## CdCu₂SiTeS₃ (Cm, no. 8)
DFT (r2SCAN) results
largest electro-optic tensor element r_ij: 4.96 pm/V
(n³r)_max: 114 pm/V
maximum n³r/ε with ε along the applied field: 10.7 pm/V